First-principles data

Formula	Symmetry	Theory	Remark	Electron effective mass [m_e]
C₄H₁₂GaNO	No. 14	r²SCAN+rVV10	-	0.77
Pb₄CdS₄Se	No. 160	TPSS	-	0.17
SnSbS₂Cl	No. 11	r²SCAN+rVV10	-	0.31
Pb4SnSe3Te2	R-3m	optB88-vdW	doubtful	0.12
TlCdTeBr	P3m1	r²SCAN+rVV10	-	0.22
AcPSe	I4mm	r²SCAN+rVV10	-	0.62
YLa₂Rb₃S₆	No. 12	r²SCAN+rVV10	-	0.65
GaInGe₂O₇	No. 74	PBEsol	-	0.19